Simulation summary

At the r2SCAN level, Rb4MnCo3F12 in Cmmm (remark: another spin order may be lower) shows a total magnetic moment of 1.98 μB/formula unit.

According to r2SCAN, ScO(CO₂)(OH) in C2/m has a total spin moment of 0.00 μB/formula unit.

At the r2SCAN+rVV10 level, AgAuTe in C222 shows a magnetic moment per formula unit of 0.00 μB.

According to r2SCAN+rVV10, B₃Ca₄LiN₆ in Im-3m has a net magnetisation per formula unit of 0.00 μ_B.

According to r2SCAN, titanium monohydride in F-43m has a total magnetic moment of 0.00 μB per formula unit.

At the r2SCAN level, Al₅Fe₄Nb in P4/nmm shows a net moment per formula unit of 0.00 μB.

According to r2SCAN+rVV10, AuCl₃Cs in P-1 has a net magnetic moment of 0.00 μB/formula unit.

At the r2SCAN level, Be₅N₄Ti in Pmma shows a net magnetic moment of 0.00 μB/formula unit.

According to r2SCAN, CoPd2Sn4 in R-3m has a magnetic moment of 0.00 μB/formula unit.

At the PBEsol level, As₂CuSc in P4/nmm shows a net magnetic moment of 0.00 μB/formula unit.

At the HSE06 level, NaNbN2 in R-3m shows a magnetic moment of 0.00 μB/formula unit.

According to r2SCAN+rVV10, CoMgO₃ in R-3 (remark: other calculations of this phase find no net moment) has a total magnetic moment of 1.0 μB/formula unit.

According to r2SCAN, Fe₄Hf₅In in P4/mmm has a magnetic moment of 0.00 μB/formula unit.

According to PBE0, BaHfF6 in R-3 has a total magnetic moment of 0.00 μB per formula unit.

At the r2SCAN level, NaPdZn in Imma shows a net moment per formula unit of 0.00 μB.

At the PBE level, FeNbO4 in Cmmm (remark: not the ground state) shows a net moment per formula unit of 4.96 μB.

At the r2SCAN level, Dy₅S₅Si in C2/m (remark: 4f moments left out) shows a total magnetic moment per formula unit of 0.00 μB.

According to HSE06, BCl₂O₃RbZn₂ in R32 has a net moment of 0.00 μB/formula unit.

At the r2SCAN level, chromium tetraphosphide in C2/m shows a total magnetic moment per formula unit of 0.00 μB.

At the r2SCAN level, SrGa4 in I4/mmm shows a net magnetisation per formula unit of 0.00 μ_B.

At the PBE+U level, magnetite (Fe3O4) in Fd-3m shows a net moment per formula unit of 4.01 μB.

At the r2SCAN+U level, LiNi₆O₇ in R-3 (remark: the magnetic order is undecided) shows a magnetic moment per formula unit of 3.00 μB.

At the r2SCAN+rVV10 level, PdSe₆U in P-1 shows a total spin moment per formula unit of 0.00 μB.

At the r2SCAN level, hexagonal monocalcium aluminate shows a total magnetic moment of 0.00 μB per formula unit.

According to r2SCAN+rVV10, AcGa₂ in P6/mmm has a total spin moment of 0.00 μB/formula unit.

At the r2SCAN+rVV10 level, PuS₃TlZn in Cmcm shows a total spin moment per formula unit of 5.00 μB.

At the HSE06 level, BiVN2F2 in Cmmm (remark: another spin order may be lower) shows a magnetic moment of 1.65 μB/formula unit.

According to r2SCAN, LuO₄Sb in C2/c has a total magnetic moment of 0.00 μB per formula unit.

According to PBEsol, Be₂Ge₂Th in I4/mmm has a magnetic moment per formula unit of 0.00 μB.

At the r2SCAN level, Ba2La2Se5 in Cmcm shows a net magnetisation per formula unit of 0.00 μ_B.

At the r2SCAN level, AuDy₅Tl₄ in P4/mmm (remark: 4f moments left out; the magnetic order is undecided) shows a net magnetic moment of 0.39 μB/formula unit.

According to r2SCAN+D4, Ti5Si3 in P63/mcm has a magnetic moment per formula unit of 0.00 μB.